Computed values

| Crystal | Symmetry | Method | Remark | Result |
|---|---|---|---|---|
| BaSbO$_3$ | R-3, #148 | r2SCAN-L | - | cell volume V (hexagonal axes) 458.4 Å³; number of formula units Z 6 |
| WTa$_2$Ge$_6$ | C222, #21 | DFT-PBE | - | conventional cell volume (18 atoms) 290.0 Å³ |
| NpSrNa$_2$Br$_8$ | P2/m, #10 | r2SCAN+rVV10 | - | unit cell volume (Z = 1) 401.5 Å³; volume per atom 33.46 Å³ |
| Ta$_4$HfC$_5$ | I4/m, #87 | DFT (r2SCAN) | - | unit-cell volume 226.6 Å³; number of atoms in the cell 20 |
| Ag$_8$ScZr | C2/m, #12 | DFT (r2SCAN) | - | unit cell volume (Z = 2) 364.5 Å³ |
| A7 Sb | - | r2SCAN+rVV10 | - | conventional cell volume (hexagonal axes, 6 atoms) 184.0 Å³ |
| AlIn$_3$P$_4$ | R3m, #160 | hybrid DFT (HSE06) | - | unit cell volume (hexagonal axes, 24 atoms) 583.9 Å³; volume per atom 24.33 Å³ |
| Cu | Fm-3m | DFT (r2SCAN) | - | volume of the unit cell 45.94 Å³; number of atoms in the cell 4 |
| In$_2$AsSb | Pmc2$_1$, #26 | PET-OMAD-S+D3(BJ) (machine-learned potential) | - | volume of the unit cell 241.9 Å³; number of formula units Z 2; volume per atom 30.24 Å³ |
| WIrGa | F-43m | DFT-PBE | - | unit cell volume (12 atoms) 210.0 Å³ |
| Ga$_3$AlInSb$_5$ | Pm, #6 | DFT-PBEsol | - | unit-cell volume (20 atoms) 599.8 Å³ |
| ThCr2Si2-type Fe$_2$NpGe$_2$ | - | DFT-PBEsol | doubtful | unit-cell volume (Z = 2) 152.8 Å³; volume per atom 15.28 Å³ |
| Al$_3$ScN$_4$ | P3m1, #156 | DFT (r2SCAN) | - | unit cell volume 87.20 Å³; number of formula units Z 1; volume per atom 10.90 Å³ |
| SnGe$_3$Si$_6$ | Imm2, #44 | MACE-MPA-0 (machine-learned potential) | - | cell volume V (20 atoms) 449.3 Å³; volume per atom 22.47 Å³ |
| Co$_6$Mn$_5$Si | Immm, #71 | DFT (r2SCAN) | - | unit cell volume 270.5 Å³; number of formula units Z 2 |
| Y2CN2O2 | P63/mmc | DFT (r2SCAN) | - | cell volume (Z = 2) 194.8 Å³ |